* Xe (110) (Fm$\bar{3}$m) deposited on Ag$_{2}$O$_{3}$ (010) (Fdd2): r2SCAN+rVV10 ideal work of separation 0.245 J/m², closest atomic contact across the interface 2.92 angstrom, interfacial dipole shift -0.760 eV
* C2/c Ta2O5(100) on R-3m MgB9N(0001): r2SCAN+rVV10 ideal work of separation 1.57 J/m², closest atomic contact across the interface 1.42 angstrom, interfacial dipole shift 1.00 eV
* Cu (100) (Fm$\bar{3}$m) deposited on KYS$_{2}$ (10$\bar{1}$1) (R$\bar{3}$m): r2SCAN+rVV10 (remark: this method failed a lab check: work of separation) ideal work of separation 0.821 J/m²
* PtSi (011) (Pnma) deposited on Bi$_{2}$O$_{2}$Se (112) (I4/mmm): r2SCAN+rVV10 (remark: this method failed a lab check: work of separation) ideal work of separation 1.87 J/m²